Task: estimate the r2SCAN with HSE06 band edges result for a Va_O center in UTm₆O₁₂ (R3̄) (Wyckoff position 18f (0.03, 0.22, 0.4), at the chemical potential limit most favorable to the defect) (remark: further charges may be stable).
Answer: formation energy with Fermi level at valence band top (charge +2) -3.94 eV and formation energy with Fermi level at valence band top (charge +1) -1.69 eV

Task: estimate the r2SCAN meta-GGA result for ZnSiP (C2/m).
Answer: electron mass (along b) 0.14 m_e, electron mass (at 8° from c) 0.64 m_e and electron mass (at 8° from the normal to the bc plane) 0.90 m_e

Q: What does HSE06 hybrid DFT give for ScOBr (Pmmn)?
A: The theoretical least direct gap is 4.87 eV and the theoretical band gap with spin-orbit coupling is 4.77 eV.

Task: estimate the HSE06 hybrid DFT result for CdKRbO₂ (I4mm).
Answer: theoretical band gap 2.9 eV